Simulation summary

| Crystal | Space group | Method | Remark | Result |
|---|---|---|---|---|
| CsKYInCl6 | R3, #146 | PET-MAD-S 1.6 (machine-learned potential) | - | unit cell volume (hexagonal axes) 1027 Å³; number of formula units Z 3 |
| Fe-Pt-Pd-Ni compound Fe3Pt3Pd2Ni4 | Pmm2, #25 | PBE | - | unit cell volume (Z = 1) 159.0 Å³ |
| As2CuO4 | P4/ncc, #130 | PBEsol | not the ground state | unit cell volume (28 atoms) 367.0 Å³; volume per atom 13.11 Å³ |
| barium strontium rhodium oxide (Ba3SrRh2O9) | P-3m1, #164 | PET-OMat-S (machine-learned potential) | - | unit cell volume (Z = 1) 242.2 Å³; volume per atom 16.15 Å³ |
| barium lanthanum titanium oxide (BaLaTiO4) | P4/nmm, #129 | r²SCAN | - | unit cell volume (14 atoms) 204.8 Å³ |
| Mo(N3)2 | P-3m1, #164 | PBEsol | - | unit cell volume (Z = 1) 83.37 Å³; volume per atom 11.91 Å³ |
| Cs2ZnSiO4 | I-4 | LDA | - | unit cell volume (16 atoms) 256.6 Å³; volume per atom 16.04 Å³ |
| GeSi3 | P-4m2 | Tersoff (force field) | - | unit cell volume (4 atoms) 82.56 Å³; volume per atom 20.64 Å³ |
| PtSnS2Se | C2/m | rVV10 | - | unit cell volume (20 atoms) 507.5 Å³ |
| Cd4Te3S | P-43m | SCAN+rVV10 | - | unit cell volume (8 atoms) 255.0 Å³; volume per atom 31.87 Å³ |
| zincblende aluminum phosphide | F-43m, #216 | PBE | - | unit cell volume (Z = 4) 167.3 Å³ |
| HfTiCSi | R3m, #160 | MACE-MPA-0 (machine-learned potential) | - | unit cell volume (hexagonal axes) 172.4 Å³; number of atoms in the cell 12 |
| gadolinium thallium sulfide (GdTlS2) | R-3m, #166 | MS-B86bl | - | unit cell volume (hexagonal axes, Z = 3) 327.6 Å³ |
| HgGe7V16O48 | P-1 | r2SCAN+U | - | unit cell volume 750.2 Å³; number of formula units Z 1 |
| PZT 50/50 | Pmm2, #25 | PBE | - | unit cell volume 143.7 Å³; number of atoms in the cell 10 |
| BaPbZr2O6 | Fm-3m | SevenNet-l3i5 (machine-learned potential) | - | unit cell volume (Z = 4) 607.0 Å³ |
| scandium titanium carbide (Sc8Ti13C19) | P-3, #147 | r²SCAN | - | unit cell volume 478.4 Å³; number of formula units Z 1 |
| strontium calcium molybdenum oxide (SrCaMoO5) | P2_1, #4 | r²SCAN | - | unit cell volume 447.7 Å³; number of atoms in the cell 32; volume per atom 13.99 Å³ |
| gallium aluminum phosphide (GaAlP2) | R3m, #160 | LDA | - | unit cell volume (hexagonal axes) 238.4 Å³; number of formula units Z 3 |
| Cu2CdSnSe3Te | Aem2, #39 | PET-OMAD-S (machine-learned potential) | - | unit cell volume 809.1 Å³; number of atoms in the cell 32 |
| lead cadmium sulfide (Pb3Cd2S5) | R-3m, #166 | HSE06 | - | unit cell volume (hexagonal axes, 30 atoms) 716.5 Å³ |
| Ba-Sr-Pd-Mg compound BaSrPdMg | R3m, #160 | r²SCAN | - | unit cell volume (hexagonal axes, Z = 3) 462.7 Å³ |
| lanthanum silver niobium oxide (LaAgNb2O7) | I-4m2, #119 | r²SCAN | - | unit cell volume 324.3 Å³; number of formula units Z 2 |
| K2RhO2F | P-3m1, #164 | optB88-vdW | - | unit cell volume 85.46 Å³; number of formula units Z 1; volume per atom 14.24 Å³ |